Simulation summary

compound; symmetry; system; method; 4-phonon to total scattering rate ratio for heat-carrying modes (phonon BTE, r2SCAN, 300 K) [%]; thermal-conductivity-weighted median phonon mean free path at 300 K from r2SCAN BTE calculations [nm]
Pt7I8Br6; Cmce; temperature: 300; r²SCAN+rVV10; 9.2; 34.2
TlAuGeTe₃; P4/mcc, No. 124; temperature: 300; r2SCAN; 15.1; 11.0
Bi₆IrO₁₂; R3̄, No. 148; temperature: 300; r2SCAN; 13.1; 20.2